{"compound": "orthorhombic ZrInLiSe3", "space_group": "Cmcm, No. 63", "method": "r2SCAN", "occupation n_5s per In atom": 1.8, "centroid of the occupied In 5s PDOS (E_VBM = 0) [eV]": -3.08, "occupation n_5p per In atom": 1.0, "occupation n_4d per Zr atom": 2.6, "occupation n_4p per Se atom": 4.7, "centroid of the occupied Se 4p PDOS (E_VBM = 0) [eV]": -2.51}
{"compound": "tetragonal Ca3Fr4Br10", "space_group": "I4/mmm, No. 139", "method": "r2SCAN+rVV10", "occupation n_4p per Br atom": 5.8, "centroid of the occupied Br 4p PDOS (E_VBM = 0) [eV]": -0.96}
{"compound": "tetragonal PdRhMnGe", "space_group": "I-4m2, No. 119", "method": "r2SCAN", "occupation n_3d per Mn atom": 5.5, "Mn 3d-band center vs. E_F (occupied states) [eV]": -3.39, "occupation n_4d per Rh atom": 8.5, "Rh 4d-band center vs. E_F (occupied states) [eV]": -2.90, "occupation n_4d per Pd atom": 9.3, "Pd 4d-band center vs. E_F (occupied states) [eV]": -3.99}
{"compound": "KCa2AtO6", "space_group": "R3", "method": "r2SCAN", "occupation n_3p per K atom": 6.0, "centroid of the occupied K 3p PDOS (E_VBM = 0) [eV]": -11.07, "occupation n_6p per At atom": 1.5, "centroid of the occupied At 6p PDOS (E_VBM = 0) [eV]": -4.87, "occupation n_2p per O atom": 5.1, "centroid of the occupied O 2p PDOS (E_VBM = 0) [eV]": -1.48}
{"compound": "hexagonal SnHgBa", "space_group": "P63/mmc, No. 194", "method": "r2SCAN", "occupation n_5p per Sn atom": 4.0, "Sn 5p-band center vs. E_F (occupied states) [eV]": -1.91}
{"compound": "cubic Sn4Cs3Br12", "space_group": "Im-3m, No. 229", "method": "r2SCAN+rVV10", "occupation n_5p per Cs atom": 6.0, "Cs 5p-band center vs. E_F (occupied states) [eV]": -8.23, "occupation n_5s per Sn atom": 1.8, "Sn 5s-band center vs. E_F (occupied states) [eV]": -5.78, "occupation n_5p per Sn atom": 1.6, "occupation n_4p per Br atom": 5.4}
{"compound": "orthorhombic Ru3Ti2Ge", "space_group": "Cmmm, No. 65", "method": "r2SCAN", "occupation n_4p per Ge atom": 2.8, "Ge 4p-band center vs. E_F (occupied states) [eV]": -4.74}
{"compound": "CaBiInCl6", "space_group": "P-31c", "method": "r2SCAN+rVV10", "occupation n_6s per Bi atom": 2.0, "centroid of the occupied Bi 6s PDOS (E_VBM = 0) [eV]": -9.81, "occupation n_6p per Bi atom": 1.8, "occupation n_5s per In atom": 2.0, "centroid of the occupied In 5s PDOS (E_VBM = 0) [eV]": -1.76, "occupation n_5p per In atom": 0.7}
{"compound": "LaAlO3", "space_group": "P-1", "method": "r2SCAN", "occupation n_5d per La atom": 1.1, "centroid of the occupied La 5d PDOS (E_VBM = 0) [eV]": -1.90, "occupation n_4f per La atom": 0.2, "centroid of the occupied La 4f PDOS (E_VBM = 0) [eV]": -1.01, "occupation n_3p per Al atom": 0.7, "centroid of the occupied Al 3p PDOS (E_VBM = 0) [eV]": -2.50}
{"compound": "ScPd2Sb", "space_group": "I4/mmm", "method": "r2SCAN", "occupation n_3d per Sc atom": 1.8, "Sc 3d-band center vs. E_F (occupied states) [eV]": -2.92, "occupation n_4d per Pd atom": 9.4, "Pd 4d-band center vs. E_F (occupied states) [eV]": -3.57, "occupation n_5s per Sb atom": 1.5, "Sb 5s-band center vs. E_F (occupied states) [eV]": -10.51}
{"compound": "tetragonal Al9Ni2La", "space_group": "I41/amd, No. 141", "method": "r2SCAN", "occupation n_3p per Al atom": 2.2, "Al 3p-band center vs. E_F (occupied states) [eV]": -4.30}
{"compound": "Au4In3Sn", "space_group": "Pmm2", "method": "r2SCAN", "occupation n_5d per Au atom": 9.6, "Au 5d-band center vs. E_F (occupied states) [eV]": -5.01, "occupation n_5s per In atom": 1.4, "In 5s-band center vs. E_F (occupied states) [eV]": -5.24, "occupation n_5p per In atom": 2.0, "In 5p-band center vs. E_F (occupied states) [eV]": -3.95}
{"compound": "monoclinic Ga6In5", "space_group": "C2/m, No. 12", "method": "r2SCAN", "occupation n_4p per Ga atom": 2.0, "Ga 4p-band center vs. E_F (occupied states) [eV]": -3.65}
{"compound": "Hf2InN", "space_group": "R3m", "method": "r2SCAN", "occupation n_5d per Hf atom": 2.8, "Hf 5d-band center vs. E_F (occupied states) [eV]": -2.94, "occupation n_5s per In atom": 1.1, "In 5s-band center vs. E_F (occupied states) [eV]": -5.84, "occupation n_5p per In atom": 2.2, "In 5p-band center vs. E_F (occupied states) [eV]": -3.08}
{"compound": "hexagonal BiAg2Sr2Sb", "space_group": "P-6m2, No. 187", "method": "r2SCAN+rVV10", "occupation n_4d per Ag atom": 9.9, "Ag 4d-band center vs. E_F (occupied states) [eV]": -5.51, "occupation n_6s per Bi atom": 1.8, "Bi 6s-band center vs. E_F (occupied states) [eV]": -11.48, "occupation n_6p per Bi atom": 4.6, "Bi 6p-band center vs. E_F (occupied states) [eV]": -2.62}
{"compound": "orthorhombic La3N2Br3", "space_group": "Cmcm, No. 63", "method": "r2SCAN+rVV10", "occupation n_5d per La atom": 1.6, "centroid of the occupied La 5d PDOS (E_VBM = 0) [eV]": -2.30, "occupation n_4f per La atom": 0.2, "centroid of the occupied La 4f PDOS (E_VBM = 0) [eV]": -1.14, "occupation n_2p per N atom": 3.9, "centroid of the occupied N 2p PDOS (E_VBM = 0) [eV]": -0.94}
{"compound": "orthorhombic Pt3Ta5", "space_group": "Cmmm, No. 65", "method": "r2SCAN", "occupation n_5d per Ta atom": 4.0, "Ta 5d-band center vs. E_F (occupied states) [eV]": -2.46, "occupation n_5d per Pt atom": 8.8, "Pt 5d-band center vs. E_F (occupied states) [eV]": -4.24}
{"compound": "rhombohedral Sc7NiBr12", "space_group": "R-3, No. 148", "method": "r2SCAN+rVV10", "occupation n_3d per Ni atom": 8.6, "centroid of the occupied Ni 3d PDOS (E_VBM = 0) [eV]": -2.98, "occupation n_3d per Sc atom": 1.7, "centroid of the occupied Sc 3d PDOS (E_VBM = 0) [eV]": -2.82, "occupation n_4p per Br atom": 5.4, "centroid of the occupied Br 4p PDOS (E_VBM = 0) [eV]": -5.16}
{"compound": "tetragonal ordered Mg0.5Zn0.5Mn2S4", "space_group": "I-4m2, No. 119", "method": "r2SCAN", "occupation n_3d per Zn atom": 10, "Zn 3d-band center vs. E_F (occupied states) [eV]": -7.19, "occupation n_3d per Mn atom": 5.2, "Mn 3d-band center vs. E_F (occupied states) [eV]": -3.51, "occupation n_3p per S atom": 4.9, "S 3p-band center vs. E_F (occupied states) [eV]": -3.45}
{"compound": "monoclinic CsSO3F", "space_group": "P21/c, No. 14", "method": "r2SCAN", "occupation n_2p per F atom": 5.5, "centroid of the occupied F 2p PDOS (E_VBM = 0) [eV]": -4.65}
{"compound": "Ba2GaAsP", "space_group": "Pmmn", "method": "r2SCAN+rVV10", "occupation n_5p per Ba atom": 6.0, "Ba 5p-band center vs. E_F (occupied states) [eV]": -13.81, "occupation n_4s per Ga atom": 1.2, "Ga 4s-band center vs. E_F (occupied states) [eV]": -7.13, "occupation n_4p per Ga atom": 2.3, "occupation n_4s per As atom": 1.7}
{"compound": "cubic In3RuBa", "space_group": "Pm-3m, No. 221", "method": "r2SCAN", "occupation n_5p per In atom": 2.1, "In 5p-band center vs. E_F (occupied states) [eV]": -2.58}
{"compound": "orthorhombic InBa2Si", "space_group": "Amm2, No. 38", "method": "r2SCAN", "occupation n_3p per Si atom": 3.7, "Si 3p-band center vs. E_F (occupied states) [eV]": -1.47}
{"compound": "cubic RhCoAs", "space_group": "F-43m, No. 216", "method": "r2SCAN", "occupation n_3d per Co atom": 7.9, "Co 3d-band center vs. E_F (occupied states) [eV]": -1.74, "occupation n_4d per Rh atom": 8.3, "Rh 4d-band center vs. E_F (occupied states) [eV]": -2.98, "occupation n_4s per As atom": 1.5, "As 4s-band center vs. E_F (occupied states) [eV]": -12.73}
{"compound": "monoclinic Ga3Ag3Y", "space_group": "P21/m, No. 11", "method": "r2SCAN", "occupation n_4p per Ga atom": 2.4, "Ga 4p-band center vs. E_F (occupied states) [eV]": -3.49}
{"compound": "Pd5SnBi", "space_group": "P4/mmm", "method": "r2SCAN", "occupation n_6s per Bi atom": 1.7, "Bi 6s-band center vs. E_F (occupied states) [eV]": -11.70, "occupation n_6p per Bi atom": 3.2, "Bi 6p-band center vs. E_F (occupied states) [eV]": -3.77}
{"compound": "monoclinic Cu3Te4", "space_group": "C2/m, No. 12", "method": "r2SCAN", "occupation n_3d per Cu atom": 9.7, "Cu 3d-band center vs. E_F (occupied states) [eV]": -3.21, "occupation n_5s per Te atom": 1.9, "Te 5s-band center vs. E_F (occupied states) [eV]": -11.62, "occupation n_5p per Te atom": 4.4, "Te 5p-band center vs. E_F (occupied states) [eV]": -3.40}
{"compound": "C5H17N2NaO11P2", "space_group": "P-1", "method": "r2SCAN+rVV10", "occupation n_2p per N atom": 3.6, "centroid of the occupied N 2p PDOS (E_VBM = 0) [eV]": -6.24, "occupation n_1s per H atom": 0.5, "centroid of the occupied H 1s PDOS (E_VBM = 0) [eV]": -6.73}
{"compound": "PaOTe", "space_group": "P4/nmm", "method": "r2SCAN+rVV10", "occupation n_5s per Te atom": 1.7, "Te 5s-band center vs. E_F (occupied states) [eV]": -11.44, "occupation n_5p per Te atom": 4.2, "Te 5p-band center vs. E_F (occupied states) [eV]": -2.99}
{"compound": "rhombohedral Ba8As3PI4", "space_group": "R-3m, No. 166", "method": "r2SCAN+rVV10", "occupation n_3p per P atom": 5.0, "centroid of the occupied P 3p PDOS (E_VBM = 0) [eV]": -0.36, "occupation n_5p per I atom": 5.7, "centroid of the occupied I 5p PDOS (E_VBM = 0) [eV]": -3.52}
{"compound": "orthorhombic ordered CuGa0.5Al0.5", "space_group": "Pmmn, No. 59", "method": "r2SCAN", "occupation n_3p per Al atom": 2.4, "Al 3p-band center vs. E_F (occupied states) [eV]": -4.98}
{"compound": "rhombohedral Al4Ir2RhCa", "space_group": "R-3m, No. 166", "method": "r2SCAN", "occupation n_4d per Rh atom": 8.5, "Rh 4d-band center vs. E_F (occupied states) [eV]": -3.63, "occupation n_5d per Ir atom": 8.3, "Ir 5d-band center vs. E_F (occupied states) [eV]": -3.23, "occupation n_3p per Al atom": 2.2, "Al 3p-band center vs. E_F (occupied states) [eV]": -3.97}